Calculated properties

Cl1 F2 Rb1 (R$\bar{3}$m)
functional: r2SCAN+rVV10
unit cell volume (hexagonal axes): 220.9 Å³
number of atoms in the cell: 12

Cs2MnVO4 (I-4)
functional: r2SCAN+rVV10
unit cell volume (16 atoms): 294.2 Å³

ErMg$_{2}$ Laves phase
functional: r2SCAN
unit cell volume (12 atoms): 304.1 Å³
volume per atom: 25.34 Å³

Ba1 Ge2 Mn2 (I4/mmm)
functional: r2SCAN
unit cell volume: 219.4 Å³
number of atoms in the cell: 10

Co4 Fe1 Pd2 Pt3 (Pmm2)
functional: SevenNet-l3i5 (machine-learned potential)
unit cell volume: 136.0 Å³
number of formula units Z: 1

Rh2Ag (P-3m1)
functional: PBEsol
unit cell volume: 43.45 Å³
number of atoms in the cell: 3

C4 Hf1 Nb2 Ti1 (P2/m)
functional: r2SCAN
unit cell volume: 90.32 Å³
number of formula units Z: 1
volume per atom: 11.29 Å³

Mg2 S3 Sr1 (P$\bar{3}$m1)
functional: r2SCAN
unit cell volume: 123.7 Å³
number of atoms in the cell: 6
volume per atom: 20.62 Å³

Ru2Br5Cl (Amm2)
functional: r2SCAN+rVV10
unit cell volume: 412.3 Å³
number of formula units Z: 2
volume per atom: 25.77 Å³

Rb2HgGeSe4 (I-42m)
functional: r2SCAN
unit cell volume (Z = 2): 482.5 Å³
volume per atom: 30.16 Å³

As1 Ga2 P1 (Pm)
functional: GFN1-xTB (tight binding)
unit cell volume: 278.2 Å³
number of formula units Z: 3

Fe2CoAlC (P4/mmm)
functional: LDA
remark: doubtful
unit cell volume (5 atoms): 48.72 Å³

Co1 Cu2 Ni1 (Cmmm)
functional: PBE
unit cell volume (Z = 2): 91.53 Å³

Co2 Ni1 Pt1 (P4/mmm)
functional: PBEsol
unit cell volume (4 atoms): 46.77 Å³

Mn2N (Pnnm)
functional: PBEsol
unit cell volume: 55.63 Å³
number of atoms in the cell: 6

Ni7Li5 (Pmm2)
functional: MACE-MPA-0 (machine-learned potential)
unit cell volume: 141.8 Å³
number of formula units Z: 1

BeHgZnTe3 (Imm2)
functional: revPBE0
unit cell volume: 348.9 Å³
number of atoms in the cell: 12

Al2 Ba2 Ge2 Hg3 Zn1 (C2)
functional: PBEsol
unit cell volume: 472.0 Å³
number of formula units Z: 2
volume per atom: 23.60 Å³

Ca3 Cu1 (Cmcm)
functional: r2SCAN+rVV10
unit cell volume: 515.0 Å³
number of formula units Z: 4

alpha-B
functional: PBEsol
unit cell volume (hexagonal axes): 257.4 Å³
number of atoms in the cell: 36

K1 La2 O6 Ta1 (P2$_{1}$/c)
functional: r2SCAN
unit cell volume (20 atoms): 309.8 Å³

C3 Ca1 Ta2 (P$\bar{3}$m1)
functional: r2SCAN
unit cell volume (Z = 1): 74.94 Å³

KBeAs (P-6m2)
functional: MACE-MPA-0 (machine-learned potential)
unit cell volume: 70.44 Å³
number of atoms in the cell: 3

ZnAlN (P63/mmc)
functional: r2SCAN
unit cell volume: 228.1 Å³
number of formula units Z: 6

M'-YTaO$_{4}$ (P2/c)
functional: r2SCAN
unit cell volume: 147.7 Å³
number of atoms in the cell: 12

Mg5 S3 Se1 Te1 (R3m)
functional: PET-OMat-S (machine-learned potential)
unit cell volume (hexagonal axes): 776.9 Å³
number of formula units Z: 3

B4 O7 Pb1 (Pmn2$_{1}$)
functional: rVV10
unit cell volume: 211.9 Å³
number of atoms in the cell: 24

Ba1 Bi1 Cl6 K1 (Pc)
functional: r2SCAN+rVV10
unit cell volume: 578.2 Å³
number of atoms in the cell: 18
volume per atom: 32.12 Å³

Rh1 Ru3 (Pmm2)
functional: r2SCAN
unit cell volume: 54.12 Å³
number of formula units Z: 1

As1 Gd4 Ge1 Se2 (P2/m)
functional: PET-OMat-S (machine-learned potential)
unit cell volume (Z = 1): 206.0 Å³

O1 Te1 (P2$_{1}$)
functional: r2SCAN+rVV10
unit cell volume: 1004 Å³
number of formula units Z: 24

TiCoNiCu (Pmmm)
functional: r2SCAN
unit cell volume (Z = 1): 46.45 Å³
volume per atom: 11.61 Å³